{"compound": "InMo3Te3", "space_group": "P63/m", "method": "r²SCAN", "unit cell volume (14 atoms) [Å³]": 367.2}
{"compound": "Os2HfSi", "space_group": "Fm-3m", "method": "r²SCAN", "unit cell volume (Z = 4) [Å³]": 237.3}
{"compound": "Mg2YIn3", "space_group": "Cmmm", "method": "PET-OMAD-S (machine-learned potential)", "unit cell volume [Å³]": 276.4, "number of formula units Z": 2}
{"compound": "CsInBr2", "space_group": "R-3m", "method": "HSE", "unit cell volume (hexagonal axes, 12 atoms) [Å³]": 520.7, "volume per atom [Å³]": 43.39}
{"compound": "BaZnPb6", "space_group": "P4/mmm", "method": "PET-MAD-S 1.6 (machine-learned potential)", "unit cell volume (8 atoms) [Å³]": 268.7}
{"compound": "Hf2Ag", "space_group": "I4/mmm", "method": "r²SCAN", "unit cell volume [Å³]": 122.0, "number of formula units Z": 2, "volume per atom [Å³]": 20.33}
{"compound": "Ga2Te5", "space_group": "I4/m", "method": "r2SCAN+rVV10", "unit cell volume (Z = 2) [Å³]": 441.6}
{"compound": "ZrTi7Si8", "space_group": "Amm2", "method": "GGA-PBEsol", "unit cell volume [Å³]": 471.4, "number of atoms in the cell": 32}
{"compound": "Hf5Zn", "space_group": "P-62m", "method": "PET-MAD-S 1.6 (machine-learned potential)", "unit cell volume [Å³]": 125.7, "number of formula units Z": 1}
{"compound": "CaAg2Au3", "space_group": "R3m", "method": "r²SCAN", "unit cell volume (hexagonal axes, 18 atoms) [Å³]": 356.8}
{"compound": "MgPtTeO6", "space_group": "P42nm", "method": "r²SCAN", "unit cell volume [Å³]": 195.8, "number of atoms in the cell": 18}
{"compound": "Mg2Hg4S4TeSe", "space_group": "Cm", "method": "PET-OMat-S (machine-learned potential)", "unit cell volume [Å³]": 668.1, "number of formula units Z": 2, "volume per atom [Å³]": 27.84}
{"compound": "Au2InGa4", "space_group": "C2/m", "method": "PET-MAD-S 1.6 (machine-learned potential)", "unit cell volume (14 atoms) [Å³]": 274.0, "volume per atom [Å³]": 19.57}
{"compound": "Sn4C3Ge", "space_group": "R3m", "method": "rVV10", "unit cell volume (hexagonal axes) [Å³]": 474.5, "number of formula units Z": 3}
{"compound": "CsAlTiO4", "space_group": "Pna21", "method": "r2SCAN+rVV10", "unit cell volume [Å³]": 500.4, "number of atoms in the cell": 28}
{"compound": "Mn3AuZn2", "space_group": "P-3m1", "method": "GGA-PBEsol", "unit cell volume (6 atoms) [Å³]": 84.83}